Task: estimate the r²SCAN+rVV10 result for a configurationally random alloy of PbSe0.378S0.622 (No. 225).
Answer: average volume per atom 27.2 Å³/atom

Task: estimate the r2SCAN result for La2Pd2ZnCd (P-3m1).
Answer: average volume per atom 23.6 Å³/atom